DFT results

Calculations on Sc2MnS3 (Immm) with GGA-PBEsol (remark: not the ground state) yield a conventional cell volume of 201.5 Å³ and a number of atoms in the cell of 12.
With r²SCAN, we obtain for Ta3Ni2Ga (C2/m) a cell volume of 2271 Å³ and a number of atoms in the cell of 156.
Calculations on Ir4SO3Cl4 (P3m1) with rVV10 yield a cell volume (12 atoms) of 199.3 Å³.
Calculations on TiPS (P4/nmm) with SG4 yield a unit cell volume (Z = 2) of 84.67 Å³ and a volume per atom of 14.11 Å³.
With HSE, we obtain for BaHgF4 (P4/mmm) a volume of the conventional unit cell of 101.9 Å³ and a number of atoms in the cell of 6.
Calculations on hcp Al (P63/mmc) with BEEF-vdW yield a volume of the conventional unit cell of 32.82 Å³ and a number of atoms in the cell of 2.
Calculations on Y8As4P3S (R-3m) with r²SCAN yield a cell volume (hexagonal axes) of 1131 Å³ and a number of formula units Z of 3.
Calculations on MnCrS2 (Pmc21) with r²SCAN+rVV10 yield a volume of the unit cell of 161.4 Å³ and a number of formula units Z of 2.
Calculations on BaCu2Te2 (I4/mmm) with r²SCAN yield a cell volume V (Z = 2) of 259.1 Å³.
Calculations on Hf2ZnGa (P4/mmm) with PET-MAD-S 1.6 (machine-learned potential) yield a volume of the conventional unit cell (Z = 1) of 71.40 Å³.
With GGA-PBE, we obtain for PtPdMn2 (P4mm) (remark: not the ground state; doubtful) a unit cell volume of 57.02 Å³, a number of atoms in the cell of 4 and a volume per atom of 14.26 Å³.
Calculations on LiFe5Pd2N2 (I4/mmm) with r²SCAN yield a unit cell volume of 227.4 Å³, a number of formula units Z of 2 and a volume per atom of 11.37 Å³.
Calculations on MnSe (P4/nmm) with LDA yield a unit cell volume (Z = 2) of 69.04 Å³ and a volume per atom of 17.26 Å³.
With PET-OMat-S (machine-learned potential), we obtain for V2Pb (I4/mmm) a unit cell volume (Z = 2) of 102.2 Å³ and a volume per atom of 17.03 Å³.
With r²SCAN+SOC, we obtain for Au3GeS4 (I-42m) a conventional cell volume of 347.0 Å³ and a number of atoms in the cell of 16.
With PBEsol+D3(BJ), we obtain for beta-GaS (P63/mmc) a volume of the conventional unit cell (Z = 4) of 165.1 Å³ and a volume per atom of 20.64 Å³.
Calculations on HfTi5N6 (P2/m) with PET-OMat-S (machine-learned potential) yield a unit-cell volume of 120.0 Å³ and a number of atoms in the cell of 12.
With MACE-MPA-0 (machine-learned potential), we obtain for PbMgSeTe (P3m1) a volume of the unit cell (4 atoms) of 145.8 Å³.
With PET-MAD-S 1.6 (machine-learned potential), we obtain for Mn2FeCo (Amm2) a unit cell volume (Z = 4) of 162.8 Å³.
Calculations on TlPb2PuBr8 (P2/m) with r²SCAN+U yield a cell volume V (Z = 1) of 457.6 Å³.
Calculations on Ac2SeTeBr2 (P-3m1) with GGA-PBEsol yield a conventional cell volume of 181.9 Å³ and a number of atoms in the cell of 6.
With GFN1-xTB (tight binding), we obtain for SnSi7Ge8 (P-4m2) a unit cell volume of 378.7 Å³ and a number of formula units Z of 1.
Calculations on CaMg6In2 (P4/mmm) with GGA-PBEsol yield a cell volume V of 221.7 Å³ and a number of atoms in the cell of 9.
Calculations on CaZrO3 (I4/mcm) with BLYP yield a cell volume V of 277.3 Å³ and a number of atoms in the cell of 20.